DFT results

Calculations on YRh$_{2}$B in Cmcm with r²SCAN yield an orbital-resolved DOS at E$_{F}$ for Y 4d (eV⁻¹ per Y atom) of 0.27, an orbital-resolved DOS at E$_{F}$ for Rh 4d (eV⁻¹ per Rh atom) of 0.23 and an orbital-resolved DOS at E$_{F}$ for B 2p (eV⁻¹ per B atom) of 0.19. With r2SCAN+rVV10 with HSE06 band edges, we obtain for the Cr$_{\mathrm{In}}$ defect in CdInPSe in R3m (remark: further charges may be stable) an emission FWHM at room temperature for electron capture in charge state +1 of 0.28 eV. With r2SCAN+U, we obtain for LiCdWF8 in I-4 a magnetisation μ$_{0M}$ of 0.089 T. With r2SCAN+rVV10, we obtain for Na2Ga3Sb3 in Pnma a B$_{0}$ of 37 GPa.